{"compound": "rhombohedral GeSi3Te4", "space_group": "R3m, #160", "method": "r2SCAN+rVV10", "G [GPa]": 35, "Young's modulus [GPa]": 82}
{"compound": "tetragonal Ga2S2Te", "space_group": "I41md, #109", "system": "ε_biax = +0.75% in the (110) plane", "method": "hybrid DFT (HSE06)", "theoretical Eg (direct) [eV]": 3.085}
{"compound": "tetragonal Sr2GaSbO6", "space_group": "I4/m, #87", "system": "missing Sr atom", "method": "hybrid DFT (HSE06)", "transition level (1-/2+) above Ev [eV]": 0.53, "transition level (1-/2+) below Ec [eV]": 2.70, "double acceptor level (2-/1-) above Ev [eV]": 0.67, "double acceptor level (2-/1-) below Ec [eV]": 2.57}
{"compound": "CeAsO", "space_group": "I4/mmm", "system": "(101) surface", "method": "DFT (r2SCAN)", "surface energy σ [J/m2]": 0.61}
{"compound": "rhombohedral Zn2Al3CrO8", "space_group": "R-3m, #166", "system": "at 300 kelvin", "method": "r2SCAN+U", "lattice thermal conductivity [W/(m·K)]": 32, "κ_lat without phonon-isotope scattering [W/(m·K)]": 33, "lattice thermal conductivity including grain-boundary scattering (100 nm grains) [W/(m·K)]": 15, "phonon thermal diffusivity [mm²/s]": 11, "ρc_v [MJ/(m³ K)]": 2.96, "anharmonic linewidth/frequency (heat-capacity-weighted, %)": 0.75}
{"compound": "orthorhombic Rb2SrCdBi2", "space_group": "Pmc21, #26", "method": "r2SCAN+rVV10", "enthalpy of formation [eV/atom]": -0.67}
{"compound": "monoclinic AgCu2F4", "space_group": "C2/c, #15", "method": "hybrid DFT (HSE06)", "theoretical minimum direct band gap [eV]": 0.39}
{"compound": "Li4P2O7", "space_group": "P-1", "system": "at 300 K", "method": "DFT (r2SCAN)", "κL along a [W/(m·K)]": 5.9, "b-axis lattice thermal conductivity [W/(m·K)]": 5.4, "lattice part of the thermal conductivity along c [W/(m·K)]": 6.1}
{"compound": "KLi6WO6", "space_group": "R-3m", "method": "r2SCAN+U", "magnetic ordering (Curie) temperature [K]": 1.1, "mean-field estimate of the ordering temperature [K]": 1.4, "θCW [K]": 1.4, "magnon bandwidth [meV]": 1.4, "spin-wave stiffness coefficient [meV Å²]": 4.7, "exchange stiffness [pJ/m]": 0.01}
{"compound": "Fm-3m HoS(100) on Fm-3m ScAs(100)", "method": "r2SCAN+rVV10", "W_sep [J/m2]": 1.92, "shortest nearest-neighbor distance across the interface [Å]": 2.73, "contact potential difference [eV]": -1.96}
{"compound": "orthorhombic Ba4Li3AgP4", "space_group": "Imm2, #44", "method": "hybrid DFT (HSE06)", "theoretical Eg [eV]": 1.42}
{"compound": "cubic WAl", "space_group": "Fd-3m, #227", "method": "DFT (PBEsol)", "e-ph coupling constant": 0.271, "electronic MFP λe (T = 300 K) [nm]": 11.26}
{"compound": "monoclinic InNbO4", "space_group": "C2/m, #12", "method": "Boltzmann equation in r2SCAN", "r2SCAN BTE coherent share of κ_lat at 300 K [%]": 6.34, "anisotropy factor κ_lat(max)/κ_lat(min) at T = 300 K from the BTE with the r2SCAN meta-GGA": 1.90, "lattice thermal conductivity along the least conductive direction at 300 K (BTE, r2SCAN) [W/(m·K)]": 4.77, "⟨Γ/ω⟩ (phonon BTE, r2SCAN, 300 K) [%]": 2.57, "isotropic average of the lattice thermal conductivity at 300 K at the r2SCAN level [W/(m·K)]": 6.58}
{"compound": "monoclinic Sr7CdGa16Te16Se16", "space_group": "P2, #3", "system": "(10-1) slab", "method": "DFT (r2SCAN)", "surface energy σ [J/m2]": 0.22}
{"compound": "Mg3In3Sn2", "space_group": "Pmmm", "method": "DFT (r2SCAN)", "enthalpy of formation [eV/atom]": -0.06}
{"compound": "Ru2Ir", "space_group": "Cm", "method": "DFT (r2SCAN)", "mean Bader effective charge QB of Ru [e]": 0.14, "mean Bader effective charge QB of Ir [e]": -0.28}
{"compound": "orthorhombic ZrCoAl4", "space_group": "Pmma, #51", "method": "DFT (r2SCAN)", "ε2 at 0.5 eV excluding the intraband (Drude) term": 44, "ε2 at 0.75 eV excluding the intraband (Drude) term": 32, "ε2 at 1 eV excluding the intraband (Drude) term": 32, "ε2 at 1.25 eV excluding the intraband (Drude) term": 38, "ε2 at 1.5 eV excluding the intraband (Drude) term": 33, "ε2 at 2 eV excluding the intraband (Drude) term": 22}
{"compound": "tetragonal ZrAl2Ge", "space_group": "I4/mmm, #139", "method": "DFT (r2SCAN)", "ε2 at 3 eV excluding the intraband (Drude) term": 28, "ε2 at 5 eV excluding the intraband (Drude) term": 11}
{"compound": "V2Ni9Ga", "space_group": "P4/mmm", "method": "DFT (r2SCAN)", "theoretical Eg [eV]": 0.00}
{"compound": "monoclinic Cr4Fe", "space_group": "C2/m, #12", "method": "DFT (r2SCAN)", "remark": "doubtful", "enthalpy of formation [eV/atom]": 0.29}
{"compound": "monoclinic Cs2NpBr4F2", "space_group": "C2/m, #12", "method": "r2SCAN+rVV10", "300 K effective density of valence-band states NV [per cm³]": 5e+20, "ΔE to next VB (same spin) [eV]": 0.00, "energy separation between the spin-up and spin-down valence-band maxima [eV]": 0.72}
{"compound": "hexagonal Ba3Pb2Si3O11", "space_group": "P-6, #174", "method": "DFT (r2SCAN)", "enthalpy of formation [eV/atom]": -2.80}
{"compound": "tetragonal AgGaSe2", "space_group": "P-4m2, #115", "method": "HSE12", "theoretical Eg [eV]": 1.26, "experimental value": "AgGaSe2 (I-42d): band gap = 1.83 eV"}
{"compound": "rhombohedral VMnCo4Si2", "space_group": "R-3m, #166", "method": "DFT (r2SCAN)", "Bader volume averaged over V sites [Å3]": 8.9, "Bader volume averaged over Mn sites [Å3]": 9.6, "Bader volume averaged over Co sites [Å3]": 11.4, "Bader volume averaged over Si sites [Å3]": 12.2}
{"compound": "triclinic C14H7F4NO", "space_group": "P-1, #2", "method": "r2SCAN+rVV10", "EFG tensor eigenvalue Vzz for O [×10²¹ V/m²]": 17.0, "asymmetry parameter of the electric field gradient at O": 0.64, "magnitude of e²qQ/h at the O site [MHz]": 10.5, "highest O NQR frequency [MHz]": 2.95, "EFG tensor eigenvalue Vzz for N [×10²¹ V/m²]": -9.26, "asymmetry parameter of the electric field gradient at N": 0.14}
{"compound": "K2Bi2SeS3", "space_group": "P1", "method": "r2SCAN+rVV10", "electron band mass [m0]": 0.34}
{"compound": "orthorhombic V3Ag", "space_group": "Cmmm, #65", "system": "using the Mo3Ag cell parameters", "method": "DFT-LDA", "D(E) averaged from about 0.2 eV below to about 0.2 eV above EF [states/eV per atom]": 1.212, "mean magnitude of the group velocity on the Fermi surface [10⁵ m/s]": 2.524}
{"compound": "NiVO3", "space_group": "R3c", "method": "DFT (r2SCAN)", "V/N [Å^3/atom]": 9.6}
{"compound": "tetragonal ScAu6Si2", "space_group": "P4/mmm, #123", "method": "DFT (r2SCAN)", "bulk modulus B [GPa]": 136}
{"compound": "orthorhombic Li3NbS2Se2", "space_group": "Cmm2, #35", "system": "ε_biax = +1.6% in the (100) plane", "method": "DFT (r2SCAN)", "electron band mass [m0]": 1.82}
{"compound": "hexagonal Sm3TiSb5", "space_group": "P63/mcm, #193", "method": "r2SCAN+rVV10", "interband ε2 averaged over 800–2500 nm": 25}
{"compound": "rhombohedral Sc2Al3BN6", "space_group": "R3, #146", "system": "ε_biax = +3% in the (0001) plane", "method": "hybrid DFT (HSE06)", "theoretical Eg (direct) [eV]": 4.482, "hole effective mass (harmonic mean over directions) [m0]": 0.739}